First-principles data

When I2Br (space group C2) (+2% uniaxial strain along [010]) is calculated with rVV10, the lowest optical phonon at the zone centre (negative if imaginary) is 26.95 cm⁻¹. We ran DFT-r2SCAN on CaYZnAl (space group P4mm) and found that its wavelength (dip in reflectance) is 690 nm and its reflectance (dip in reflectance) is 50 %. We ran r2SCAN+U on Cr2Ti3Nb(PO4)6 (space group P1) and found that its energy of formation is -2.67 eV per atom. We ran r2SCAN with spin–orbit coupling on p-type transport in HgBeSe2 (space group I-42d) and found that its Seebeck coefficient at 300 K (doping 1e+18 per cm³) is 476 μV/K, its Seebeck coefficient at 300 K (doping 1e+19 per cm³) is 287 μV/K, its Seebeck coefficient at 300 K (doping 1e+20 per cm³) is 137 μV/K and its Seebeck coefficient at 300 K (doping 1e+21 per cm³) is 51 μV/K.